Calculated properties

Within r²SCAN, Li₃Y₂PuS₆ [C2/m, no. 12] is found to have a nearest-neighbour Li–S distance of 2.69 Å, a nearest-neighbour Y–S distance of 2.74 Å and a nearest-neighbour Pu–S distance of 2.78 Å.

La₂PtCu [Amm2, no. 38] was studied in r²SCAN, where its lanthanum 5d density of states at the Fermi energy per eV per lanthanum atom equals 1.27, its lanthanum 4f density of states at the Fermi energy per eV per lanthanum atom equals 0.12, its platinum 5d density of states at the Fermi energy per eV per platinum atom equals 0.14 and its copper 3d density of states at the Fermi energy per eV per copper atom equals 0.088.

Fe₃Cd [Pm3̄n, no. 223] was studied in GGA-PBEsol, where its density of states N(E) averaged over approximately EF ± 0.4 eV equals 0.950 states/eV per atom, its DOS spin polarization near EF equals -52.55 %, its maximum site-projected spin moment equals 2.426 Bohr magnetons, its magnetocrystalline anisotropy energy E_MCA (positive favors an easy axis) equals 0.000 meV/atom, its volumetric magnetocrystalline anisotropy Kmc (positive for easy axis, negative for easy plane) equals 0.000 MJ/m³ and its atomic orbital magnetic moment (most magnetic element) equals 0.058 Bohr magnetons.

Within r²SCAN, HgPa2F9 [P6/mmm] is found to have a mean Hg Bader volume of 41.4 Å^3, a mean Pa Bader volume of 14.8 Å^3 and a mean F Bader volume of 13.4 Å^3.

Sc6AuP2Se3 [C2/m] was studied in r²SCAN, where its mean Sc Bader volume equals 11.1 Å^3, its mean Au Bader volume equals 31.5 Å^3, its mean P Bader volume equals 27.8 Å^3 and its mean Se Bader volume equals 29.3 Å^3.

Sn_In in ordered AgIn₀.₅Ga₀.₅S₂ [I4̄, no. 82] (growth conditions most conducive to defect formation) was studied in r2SCAN with HSE06 band edges (remark: further charges may be stable), where its midgap formation energy equals 0.29 eV.

Within r²SCAN, Ba₂MgAu₆Si [R3̄m, no. 166] is found to have a bulk elastic modulus of 67 GPa.

Within r²SCAN, Rb3AlH6 [Fm-3m] is found to have a mean Rb Bader volume of 27.8 Å^3, a mean Al Bader volume of 4.7 Å^3 and a mean H Bader volume of 13.8 Å^3.

Within r²SCAN, Pt2NiSn [I4/mmm] is found to have a platinum 5d density of states at the Fermi energy per eV per platinum atom of 0.32, a nickel 3d density of states at the Fermi energy per eV per nickel atom of 0.86, a tin 5s density of states at the Fermi energy per eV per tin atom of 0.030 and a tin 5p density of states at the Fermi energy per eV per tin atom of 0.15.

Cmcm Pd3S(110) on Fddd TiSi2(111) was studied in r2SCAN+rVV10, where its interfacial work of separation equals 3.36 J/m², its minimum interfacial distance equals 2.29 Å and its Φ(Pd₃S) − Φ(TiSi₂) equals 0.327 eV.

Within HSE06, F_O in a-Ta₂₈.₅₇O₇₁.₄₃ (remark: this method failed its lab check; a learned potential made the glass; the carrier often lies away from the defect) is found to have a site-to-site spread (1σ) of the (0/-1) transition level above the valence band maximum of 0.16 eV and a site-to-site spread (1σ) of the (+1/-1) transition level above the valence band maximum of 0.10 eV.

Within r2SCAN+U, CdFe₄V₂O₁₂ [P6₃/mmc, no. 194] is found to have a volume of 12.2 Å³/atom.

Zn2ScSbO6 [R3] was studied in r²SCAN, where its strongest infrared line wavenumber equals 412 cm-1, its integrated intensity of the strongest infrared absorption band equals 2834 km/mol, its sum of infrared (IR) band intensities equals 8260 km/mol and its max. polar LO freq. equals 732 cm-1.

Within r2SCAN+rVV10, NdB₆(111) deposited on Ni₃Sn₄(001) is found to have an interfacial work of separation of 1.38 J/m², a minimum interfacial distance of 2.05 Å and a Φ(NdB₆) − Φ(Ni₃Sn₄) of -0.42 eV.

Within LDA, ordered InP₀.₅Sb₀.₅ [Amm2, no. 38] is found to have a density of states N(E) averaged over approximately EF ± 0.4 eV of 0.397 states/eV per atom.

Ti5Ni6Al [Immm] was studied in r²SCAN, where its mass density equals 6.56 g/cm^3.